ScPtZnAl (#216)
functional: r²SCAN
energy above hull: 91 meV/atom
cohesive energy: 4.55 eV/atom
states at Fermi level: 0.39 per eV per atom
unenhanced Sommerfeld coefficient: 3.72 mJ/(mol K²)
density: 8.68 g/cm³
formation energy with spin-orbit coupling: -0.844 eV/atom

Nb₄CN₃ (#35)
functional: PBEsol+DMFT
electronic heat capacity coefficient γ: 9.224 mJ/(mol K²)

HfAu₂ (#139)
functional: r²SCAN
energy above hull: 0.0 meV/atom
cohesive energy: 5.00 eV/atom
states at Fermi level: 0.37 per eV per atom
unenhanced Sommerfeld coefficient: 2.58 mJ/(mol K²)
density: 17.27 g/cm³
formation energy with spin-orbit coupling: -0.631 eV/atom

Ba₃Pt₈Tl (#160), element: Tl
functional: r²SCAN, harmonic
ratio of the lowest phonon gap's upper edge to its lower (1 if there is no gap) by r2SCAN: 1
zero-point energy by r2SCAN: 18.0 meV per atom
vibrational entropy at 298 K by r2SCAN: 553 J/(mol K)
mean frequency of Tl's vibrations by r2SCAN: 58 cm⁻¹
mean force constant of Tl by r2SCAN: 48 N/m
root-mean-square displacement of Tl along one axis at 0 K by r2SCAN: 0.0405 Å

amorphous B68Y17P15 oxide
functional: r²SCAN+rVV10
remark: a learned potential made the glass
vibrational entropy at 300 K: 1.72 k_B per atom
zero-point energy: 115 meV/atom

SrIrFeGe2 (I-4m2)
functional: PBEsol+DMFT
electronic heat capacity coefficient γ: 22.660 mJ/(mol K²)

AgAlSnTe4 (I-4)
functional: r²SCAN+rVV10
isochoric heat capacity (50 K): 85.4 J/(mol K)
isochoric heat capacity (100 K): 130.2 J/(mol K)
isochoric heat capacity (200 K): 159.6 J/(mol K)
isochoric heat capacity (298 K): 167.3 J/(mol K)
isochoric heat capacity (600 K): 172.9 J/(mol K)
isochoric heat capacity (1000 K): 173.6 J/(mol K)

InHf4N3 (P63/mmc)
functional: r²SCAN
energy above hull: 6 meV/atom
cohesive energy: 6.80 eV/atom
states at Fermi level: 0.22 per eV per atom
unenhanced Sommerfeld coefficient: 4.16 mJ/(mol K²)
density: 12.79 g/cm³
formation energy with spin-orbit coupling: -1.519 eV/atom

Cu₆SnWSe₈ (#216)
functional: r²SCAN
vibrational entropy (50 K): 82 J/(mol K)
vibrational entropy (100 K): 224 J/(mol K)
vibrational entropy (200 K): 445 J/(mol K)
vibrational entropy (298 K): 594 J/(mol K)
vibrational entropy (600 K): 864 J/(mol K)
vibrational entropy (1000 K): 1067 J/(mol K)

Mg₃Ir₂P₂ (#63)
functional: r²SCAN
energy above hull: 42 meV/atom
cohesive energy: 4.39 eV/atom
states at Fermi level: 0.26 per eV per atom
unenhanced Sommerfeld coefficient: 4.27 mJ/(mol K²)
density: 7.56 g/cm³
formation energy with spin-orbit coupling: -0.649 eV/atom

Ca₂Rh₃Ir₃B₄ (#10)
functional: r²SCAN
energy above hull: 11 meV/atom
cohesive energy: 6.23 eV/atom
states at Fermi level: 0.17 per eV per atom
unenhanced Sommerfeld coefficient: 4.8 mJ/(mol K²)
density: 10.63 g/cm³
formation energy with spin-orbit coupling: -0.663 eV/atom

SrCaGaGe (#38)
functional: r²SCAN
energy above hull: 32 meV/atom
cohesive energy: 3.31 eV/atom
states at Fermi level: 0.28 per eV per atom
unenhanced Sommerfeld coefficient: 2.64 mJ/(mol K²)
density: 4.05 g/cm³